Q: What does DFT (r2SCAN) give for BiPtTeO6 [No. 163] (remark: has imaginary modes; without LO-TO splitting)?
A: The highest zone-center phonon is 589 cm⁻¹.

Q: What does DFT-PBEsol give for In3Ga2B2P7 [No. 160] (remark: without LO-TO splitting)?
A: The highest zone-center phonon is 711 cm⁻¹.

Q: What does DFT (r2SCAN) give for Bi3InO6 [R-3] (remark: without LO-TO splitting)?
A: The highest zone-center phonon is 612 cm⁻¹.

Q: What does r²SCAN+D3(BJ) give for the tantalum niobium sulfide Ta3NbS8 [No. 166] (remark: without LO-TO splitting)?
A: The highest zone-center phonon is 384 cm⁻¹.

Task: estimate the DFT (r2SCAN) result for Ga2AlNP2 [No. 44] (remark: without LO-TO splitting).
Answer: highest zone-center phonon 524 cm⁻¹

Task: estimate the PET-OMat-S (machine-learned potential) result for Au2HgSnTeSe3 [No. 8] (remark: without LO-TO splitting).
Answer: highest zone-center phonon 205 cm⁻¹

Q: What does DFT (r2SCAN) give for Ga2SiS [I-42d] (remark: without LO-TO splitting)?
A: The highest zone-center phonon is 412 cm⁻¹.

Task: estimate the DFT (r2SCAN) result for AgCuZnSnTe4 [I-4] (remark: without LO-TO splitting).
Answer: highest zone-center phonon 187 cm⁻¹

Task: estimate the DFT (r2SCAN) result for Ag2AuGaF6 [C2/m] (remark: without LO-TO splitting).
Answer: highest zone-center phonon 557 cm⁻¹

Q: What does DFT-PBEsol give for LaPdCuZn [R3m] (remark: without LO-TO splitting)?
A: The highest zone-center phonon is 206 cm⁻¹.

Q: What does DFT (r2SCAN) give for Ca6Si2O [No. 225] (remark: has imaginary modes; without LO-TO splitting)?
A: The highest zone-center phonon is 365 cm⁻¹.

Q: What does DFT-PBEsol give for AgSbS2 [P4mm] (remark: without LO-TO splitting)?
A: The highest zone-center phonon is 326 cm⁻¹.

Task: estimate the DFT-PBEsol result for HfZrP2S2 [No. 44] (remark: without LO-TO splitting).
Answer: highest zone-center phonon 424 cm⁻¹

Task: estimate the DFT (r2SCAN) result for CoPt3 [Pm-3m] (remark: without LO-TO splitting).
Answer: highest zone-center phonon 198 cm⁻¹

Task: estimate the r²SCAN+rVV10 result for Na3BiO(OH)4·2H2O [No. 2] (remark: without LO-TO splitting).
Answer: highest zone-center phonon 3762 cm⁻¹

Q: What does r²SCAN+rVV10 give for rock-salt SrS (remark: without LO-TO splitting)?
A: The highest zone-center phonon is 191 cm⁻¹.
In the lab, it shows a zone-centre TO phonon of 194 cm⁻¹ (NaCl type).

Q: What does DFT (r2SCAN) give for Y3WO6(BO3) [No. 173] (remark: without LO-TO splitting)?
A: The highest zone-center phonon is 1344 cm⁻¹.

Q: What does DFT (r2SCAN) give for the nickel telluride NiTe2 [No. 205] (remark: without LO-TO splitting)?
A: The highest zone-center phonon is 176 cm⁻¹.

Task: estimate the r²SCAN+rVV10 result for the holmium silver telluride HoAgTe2 [No. 113] (remark: without LO-TO splitting).
Answer: highest zone-center phonon 154 cm⁻¹

Task: estimate the r²SCAN+rVV10 result for Pb2Cu3O2(NO3)2(SeO3)2 [No. 36] (remark: without LO-TO splitting).
Answer: highest zone-center phonon 1399 cm⁻¹

Q: What does r²SCAN+U give for ReO3-type FeF3 [No. 221] (remark: without LO-TO splitting)?
A: The highest zone-center phonon is 521 cm⁻¹.

Task: estimate the DFT (r2SCAN) result for Nb2CrMn intermetallic [No. 225] (+2% uniaxial strain along [001], other dimensions held) (remark: without LO-TO splitting).
Answer: highest zone-center phonon 262 cm⁻¹

Task: estimate the r²SCAN+D3(BJ) result for HfSnS3Se [No. 8] (on the lattice of HfPtS3Se) (remark: without LO-TO splitting).
Answer: highest zone-center phonon 360 cm⁻¹

Task: estimate the DFT-PBEsol result for Au15AgSn4 intermetallic [No. 123] (remark: without LO-TO splitting).
Answer: highest zone-center phonon 148 cm⁻¹

Q: What does hybrid DFT (HSE06) give for the calcium aluminum nitride Ca3AlN [No. 221] (remark: without LO-TO splitting)?
A: The highest zone-center phonon is 294 cm⁻¹.

Task: estimate the DFT-PBEsol result for stannite-type CuMn2InSe4 [No. 121] (-2.25% biaxial strain in the (001) plane, other dimensions held) (remark: without LO-TO splitting).
Answer: highest zone-center phonon 257 cm⁻¹

Q: What does r²SCAN+rVV10 give for In4Se3S [No. 186] (remark: without LO-TO splitting)?
A: The highest zone-center phonon is 270 cm⁻¹.

Task: estimate the DFT (r2SCAN) result for W [Pm-3n] (remark: without LO-TO splitting).
Answer: highest zone-center phonon 248 cm⁻¹

Q: What does DFT-PBEsol give for Nb4Zn3 intermetallic [No. 191] (remark: without LO-TO splitting)?
A: The highest zone-center phonon is 301 cm⁻¹.

Task: estimate the r²SCAN+rVV10 result for NH4(HF)4F [No. 88] (remark: without LO-TO splitting).
Answer: highest zone-center phonon 3420 cm⁻¹

Q: What does DFT (r2SCAN) give for MnPt7 intermetallic [No. 225] (remark: without LO-TO splitting)?
A: The highest zone-center phonon is 203 cm⁻¹.

Task: estimate the DFT (r2SCAN) result for SnCSi [No. 156] (remark: without LO-TO splitting).
Answer: highest zone-center phonon 660 cm⁻¹